DFT results

We ran DFT (r2SCAN) on LiMgPtSn (F-43m) and found that its unit cell volume (16 atoms) is 268.5 Å³.
We ran hybrid DFT (HSE06) on SrCa(O2)2 (P2/c) and found that its unit cell volume is 167.0 Å³, its number of atoms in the cell is 12 and its volume per atom is 13.92 Å³.
We ran PET-MAD-S 1.6 (machine-learned potential) on Ag2Au2O4PbSn (C2) and found that its unit cell volume is 346.3 Å³, its number of formula units Z is 2 and its volume per atom is 17.31 Å³.
When BiCdIO2 (Cmcm) is calculated with hybrid DFT (HSE06), the unit cell volume is 427.6 Å³ and the number of atoms in the cell is 20.
When AgPd2Sn (P4/mmm) is calculated with PET-OMat-S (machine-learned potential), the unit cell volume (4 atoms) is 69.94 Å³.
When Ba2LiNpO6 (I4/m) is calculated with DFT (r2SCAN), the unit cell volume (Z = 2) is 294.2 Å³.
When CrFrS2 (R-3m) is calculated with MS2, the unit cell volume (hexagonal axes, 12 atoms) is 280.6 Å³.
When Ge2Os2Sc (I4/mmm) is calculated with DFT (r2SCAN), the unit cell volume is 169.8 Å³ and the number of atoms in the cell is 10.
We ran DFT (PBE) on InO3Sc (Cm) and found that its unit cell volume (Z = 4) is 262.2 Å³ and its volume per atom is 13.11 Å³.
When layered lithium cobaltate is calculated with PET-MAD-S 1.6+D3(BJ) (machine-learned potential), the unit cell volume (hexagonal axes) is 94.49 Å³ and the number of atoms in the cell is 12.
When Cs4InLiSn3 (P-1) is calculated with DFT (r2SCAN), the unit cell volume is 802.1 Å³ and the number of formula units Z is 2.
We ran r2SCAN+rVV10 on C20H12N2O8 (P-1) and found that its unit cell volume (42 atoms) is 409.9 Å³.
When Ca6SSeTe4 (C2/m) is calculated with DFT (r2SCAN), the unit cell volume is 712.5 Å³ and the number of atoms in the cell is 24.
When Co5Pd3 (P3m1) is calculated with DFT (PBEsol), the unit cell volume is 97.54 Å³ and the number of formula units Z is 1.
We ran hybrid DFT (HSE06) on CdHgO2 (R-3m) and found that its unit cell volume (hexagonal axes) is 202.1 Å³, its number of formula units Z is 3 and its volume per atom is 16.84 Å³.
When S3Se2TeTi3 (P3m1) is calculated with r2SCAN+D3(BJ), the unit cell volume (Z = 1) is 193.5 Å³.
When CeV2Si2N (P4/mmm) is calculated with DFT (PBE), the unit cell volume is 87.24 Å³, the number of atoms in the cell is 6 and the volume per atom is 14.54 Å³.
We ran DFT (r2SCAN) on CaGe4In3 (Im-3m) and found that its unit cell volume is 357.6 Å³ and its number of formula units Z is 2.
We ran DFT (PBEsol) on Be2F5Rb (C2) and found that its unit cell volume (Z = 2) is 230.9 Å³.
We ran DFT (r2SCAN) on Ba2O7SrZr2 (I4/mmm) and found that its unit cell volume is 378.7 Å³ and its number of formula units Z is 2.
We ran DFT (r2SCAN) on N2ScZr (R-3m) and found that its unit cell volume (hexagonal axes, Z = 3) is 140.5 Å³ and its volume per atom is 11.71 Å³.
When Sr7W4O19 (C2/m) is calculated with r2SCANh, the unit cell volume (Z = 2) is 789.6 Å³ and the volume per atom is 13.16 Å³.
When As2Ba3Sb2SrZn2 (Pm) is calculated with DFT (PBEsol), the unit cell volume (10 atoms) is 327.2 Å³.
We ran DFT (PBEsol) on AlB6Ta2 (R-3m) and found that its unit cell volume (hexagonal axes, Z = 3) is 238.8 Å³ and its volume per atom is 8.846 Å³.